{"formula": "HfSn3O8", "sg": "P2/m, monoclinic", "xc": "the study of doping limits (r²SCAN, against HSE06's band edges)", "p-type dopability limit above the valence band edge [eV]": 0.66, "n-type pinning energy below the CBM [eV]": -1.46}
{"formula": "YAgTe2", "sg": "C2/m, monoclinic", "xc": "the study of doping limits (r²SCAN+rVV10, against HSE06's band edges)", "p-type dopability limit above the valence band edge [eV]": -0.02, "n-type pinning energy below the CBM [eV]": 0.85}
{"formula": "chalcopyrite CGSe", "xc": "the study of doping limits (r²SCAN, against HSE06's band edges)", "p-type dopability limit above the valence band edge [eV]": -0.33, "n-type pinning energy below the CBM [eV]": 0.43}
{"formula": "Si6O11S2", "sg": "C2, monoclinic", "xc": "the study of doping limits (r²SCAN, against HSE06's band edges)", "p-type dopability limit above the valence band edge [eV]": -0.82}
{"formula": "silicon(II) sulfide", "sg": "Cmcm, orthorhombic", "xc": "the study of doping limits (r²SCAN+rVV10, against HSE06's band edges)", "p-type dopability limit above the valence band edge [eV]": -1.49}